Simulation summary

crystal	space group	theory	magnetic moment [μB/formula unit]
Ge9Si6Sn	No. 216	r2SCAN	0.00